Computed values

* Co3Si (P63/mmc), Ga substituting for Si (Ga_Si), 1 out of 6: r2SCAN (remark: doubtful: the cells may be in different spin or electronic states, so their differences needn't come from the stated change) substitution energy -1.05 eV
* K4CdBr6 (R-3c), electrons: HSE06 with spin–orbit coupling Seebeck coefficient at 600 K (doping 1e+18 per cm³) -473 μV/K, Seebeck coefficient at 600 K (doping 1e+19 per cm³) -279 μV/K, Seebeck coefficient at 600 K (doping 1e+20 per cm³) -110 μV/K
* CsRb4CuO2Se (P4/mmm): r²SCAN+rVV10 quadrupole coupling size (Rb) 39.2 MHz, highest NQR line (Rb) 19.6 MHz, field gradient Vzz (Cu) -9.97 ×10²¹ V/m², field gradient's asymmetry (Cu) 0.00, quadrupole coupling size (Cu) 53.1 MHz, highest NQR line (Cu) 26.5 MHz
* cadmium monosulfide (P63mc), P substituting for S (P_S), 2a site (0, 0, 0.19), most favorable growth conditions for the defect: r²SCAN+rVV10 with HSE06 band edges formation energy with Fermi level at valence band top (charge +2) 0.69 eV, formation energy with Fermi level at valence band top (charge +1) 0.95 eV, formation energy with Fermi level at valence band top (charge 0) 1.25 eV, formation energy with Fermi level at valence band top (charge -1) 2.28 eV
* WZn6 (Fm-3m), neutral Zn antisite on the W site (Zn_W), Zn-rich limit, 28-atom supercell: r2SCAN formation energy 1.41 eV
* tetragonal InGaAs2(100) [zincblende (110)] with an orthorhombic Ba2ZnAs2(110) overlayer: r²SCAN+rVV10 work of separation 0.706 J/m², shortest distance across 2.75 Å, interface dipole -2.02 eV
* rock-salt TaC (Fm-3m), +1.5% shear strain between [001] and [110]: PBEsol phonon-limited resistivity at 300 K 15.1 μΩ cm; vs observed: unstrained TaC (fcc, Fm-3m): resistivity 30 μΩ cm (293 K)
* Li3CdSi (Cmcm): r2SCAN resistivity times mean free path along worst axis 30.3 ×10⁻¹⁶ Ω m²
* Am2Ti2O7 (Cmc21): r2SCAN magnetisation 1.04 T
* stannic sulfide (Fd-3m), p-type carriers: r²SCAN with spin–orbit coupling highest power factor over relaxation time (300 K) 75 ×10¹⁰ W/(m K² s), highest power factor over relaxation time (600 K) 100 ×10¹⁰ W/(m K² s), highest power factor over relaxation time (900 K) 110 ×10¹⁰ W/(m K² s)
* strontium tin oxide (R-3): PBEsol shear modulus (Hill average) 47.04 GPa, Young's modulus (Hill average) 124.6 GPa, elastic constant C11 212.6 GPa, elastic constant C12 115.7 GPa, elastic constant C13 71.03 GPa, elastic constant C33 154.9 GPa
* C12H14N4S2 (P-1): r²SCAN+rVV10 elastic constant (C24) -3.3 GPa, elastic constant (C25) 0.8 GPa, elastic constant (C26) -5.7 GPa, elastic constant (C34) 2.8 GPa, elastic constant (C35) 0.8 GPa, elastic constant (C36) -1.9 GPa